DFT results

r2SCAN gives rhodium germanide (Rh2Ge) (space group Fm-3m, no. 225) a logarithmic mean energy of the phonons that couple in r2SCAN of 12.7 meV, a London penetration depth without defects in r2SCAN of 31 nm, a coherence length without defects in r2SCAN of 7542 nm and a product of λ and the phonons' mean square energy in r2SCAN of 97 meV².